Computed values

When BaCo2N2 (I4/mcm) is calculated with a learned potential, harmonic, at constant volume, without any electrons' part, on a structure that the potential relaxed and DFT didn't, the constant-volume heat capacity CV at 298 K (MLIP, harmonic approximation) is 99.0 J/(mol K).
When monoclinic KPb2F5 (P21/c) (element: F) is calculated with PET-MAD, harmonic, at constant volume, on a structure that the potential relaxed and DFT didn't, the constant-volume heat capacity CV at 298 K (MLIP, harmonic approximation) is 188.8 J/(mol K).
We ran a learned potential, harmonic, at constant volume, on a structure that the potential relaxed and DFT didn't on TlAuSe (Pmma) and found that its constant-volume heat capacity CV at 298 K (MLIP, harmonic approximation) is 72.9 J/(mol K).
When monoclinic Ba6Sc2Al4O15 (Cc) is calculated with a learned potential, harmonic, at constant volume, on a structure that the potential relaxed and DFT didn't, the constant-volume heat capacity CV at 298 K (MLIP, harmonic approximation) is 526 J/(mol K).
We ran PET-MAD, harmonic, at constant volume, on a structure that the potential relaxed and DFT didn't on monoclinic Y2MoN3 (C2/m) and found that its constant-volume heat capacity CV at 298 K (MLIP, harmonic approximation) is 121.2 J/(mol K).
We ran PET-MAD, harmonic, at constant volume, on a structure that the potential relaxed and DFT didn't on monoclinic WCu3As4 (Cm) and found that its constant-volume heat capacity CV at 298 K (MLIP, harmonic approximation) is 188.8 J/(mol K).
When monoclinic YTiRuO6 (P2/c) is calculated with a learned potential, harmonic, at constant volume, without any electrons' part, on a structure that the potential relaxed and DFT didn't, the constant-volume heat capacity CV at 298 K (MLIP, harmonic approximation) is 166.5 J/(mol K).
When YCrWO6 (P312) is calculated with a learned potential, harmonic, at constant volume, without any electrons' part, on a structure that the potential relaxed and DFT didn't, the constant-volume heat capacity CV at 298 K (MLIP, harmonic approximation) is 164.7 J/(mol K).
When monoclinic NiIr7Si4 (Pm) is calculated with a learned potential, harmonic, at constant volume, without any electrons' part, on a structure that the potential relaxed and DFT didn't, the constant-volume heat capacity CV at 298 K (MLIP, harmonic approximation) is 272 J/(mol K).
We ran a learned potential, harmonic, at constant volume, without any electrons' part, on a structure that the potential relaxed and DFT didn't on triclinic PbLa7GaAl7O24 (P1) (element: Pb) and found that its constant-volume heat capacity CV at 298 K (MLIP, harmonic approximation) is 748 J/(mol K).
When orthorhombic GaTiSbO6 (P21212) is calculated with PET-MAD, harmonic, at constant volume, on a structure that the potential relaxed and DFT didn't, the constant-volume heat capacity CV at 298 K (MLIP, harmonic approximation) is 164.7 J/(mol K).
We ran a learned potential, harmonic, at constant volume, without any electrons' part, on a structure that the potential relaxed and DFT didn't on Ti3Ru2Ir3CuGe (R3m) (element: Ge) and found that its constant-volume heat capacity CV at 298 K (MLIP, harmonic approximation) is 230 J/(mol K).
We ran PET-OMat, harmonic, at constant volume, on a structure that the potential relaxed and DFT didn't on tetragonal CaIr2O5 (P42/mnm) and found that its constant-volume heat capacity CV at 298 K (MLIP, harmonic approximation) is 152.0 J/(mol K).
We ran a learned potential, harmonic, at constant volume, without any electrons' part, on a structure that the potential relaxed and DFT didn't on triclinic PbBi6O4(PO4)4 (P-1) and found that its constant-volume heat capacity CV at 298 K (MLIP, harmonic approximation) is 558 J/(mol K).
When monoclinic Mo3Al4B2 (P2/c) is calculated with PET-OMat, harmonic, at constant volume, on a structure that the potential relaxed and DFT didn't, the constant-volume heat capacity CV at 298 K (MLIP, harmonic approximation) is 182.7 J/(mol K).
We ran PET-MAD, harmonic, at constant volume, on a structure that the potential relaxed and DFT didn't on monoclinic RuAl2Sn4 (C2) and found that its constant-volume heat capacity CV at 298 K (MLIP, harmonic approximation) is 161.7 J/(mol K).
We ran PET-OMat, harmonic, at constant volume, on a structure that the potential relaxed and DFT didn't on La2V5Sb3 (Amm2) and found that its constant-volume heat capacity CV at 298 K (MLIP, harmonic approximation) is 236 J/(mol K).
We ran PET-OMat, harmonic, at constant volume, on a structure that the potential relaxed and DFT didn't on Mn3ZrS5 (C2/m) and found that its constant-volume heat capacity CV at 298 K (MLIP, harmonic approximation) is 207.9 J/(mol K).
We ran PET-MAD, harmonic, at constant volume, on a structure that the potential relaxed and DFT didn't on orthorhombic HfNiAs2 (Pbam) and found that its constant-volume heat capacity CV at 298 K (MLIP, harmonic approximation) is 94.4 J/(mol K).
When Sc2Si (P-62m) is calculated with PET-OMat, harmonic, at constant volume, on a structure that the potential relaxed and DFT didn't, the constant-volume heat capacity CV at 298 K (MLIP, harmonic approximation) is 69.0 J/(mol K).
We ran PET-OMat, harmonic, at constant volume, on a structure that the potential relaxed and DFT didn't on trigonal MnTi2GeO6 (P-3) and found that its constant-volume heat capacity CV at 298 K (MLIP, harmonic approximation) is 196 J/(mol K).
We ran PET-MAD, harmonic, at constant volume, on a structure that the potential relaxed and DFT didn't on monoclinic Sc2GaO4 (C2/m) and found that its constant-volume heat capacity CV at 298 K (MLIP, harmonic approximation) is 134.4 J/(mol K).
We ran PET-MAD, harmonic, at constant volume, on a structure that the potential relaxed and DFT didn't on monoclinic AlSi3N5 (P21/m) and found that its constant-volume heat capacity CV at 298 K (MLIP, harmonic approximation) is 123.3 J/(mol K).
We ran PET-MAD, harmonic, at constant volume, on a structure that the potential relaxed and DFT didn't on trigonal CuScO (P3) and found that its constant-volume heat capacity CV at 298 K (MLIP, harmonic approximation) is 63.3 J/(mol K).
We ran a learned potential, harmonic, at constant volume, on a structure that the potential relaxed and DFT didn't on Li3SrN3 (P1) and found that its constant-volume heat capacity CV at 298 K (MLIP, harmonic approximation) is 135.1 J/(mol K).
We ran a learned potential, harmonic, at constant volume, without any electrons' part, on a structure that the potential relaxed and DFT didn't on monoclinic bismuth iodate sulfate (Bi(IO3)(SO4)) (P21/c) and found that its constant-volume heat capacity CV at 298 K (MLIP, harmonic approximation) is 175 J/(mol K).
When trigonal Ca2(CN2)F2 (P-3m1) is calculated with a learned potential, harmonic, at constant volume, on a structure that the potential relaxed and DFT didn't, the constant-volume heat capacity CV at 298 K (MLIP, harmonic approximation) is 131.6 J/(mol K).
When TiO2 (I41/amd) is calculated with a learned potential, harmonic, at constant volume, without any electrons' part, on a structure that the potential relaxed and DFT didn't, the constant-volume heat capacity CV at 298 K (MLIP, harmonic approximation) is 54.6 J/(mol K). Experimentally, TiO2 (phase not stated) has a heat capacity of 55.27 J/(mol K).
We ran PET-MAD, harmonic, at constant volume, on a structure that the potential relaxed and DFT didn't on orthorhombic SrTi3Ag5 (Cmcm) and found that its constant-volume heat capacity CV at 298 K (MLIP, harmonic approximation) is 215.1 J/(mol K).
We ran PET-MAD, harmonic, at constant volume, on a structure that the potential relaxed and DFT didn't on trigonal Mg2Ta2O5 (P-3) and found that its constant-volume heat capacity CV at 298 K (MLIP, harmonic approximation) is 171.9 J/(mol K).
We ran PET-MAD, harmonic, at constant volume, on a structure that the potential relaxed and DFT didn't on tetragonal YGa3O6 (P42/nmc) and found that its constant-volume heat capacity CV at 298 K (MLIP, harmonic approximation) is 190 J/(mol K).
When Ti2TaN2 (Cmce) is calculated with PET-MAD, harmonic, at constant volume, on a structure that the potential relaxed and DFT didn't, the constant-volume heat capacity CV at 298 K (MLIP, harmonic approximation) is 96.5 J/(mol K).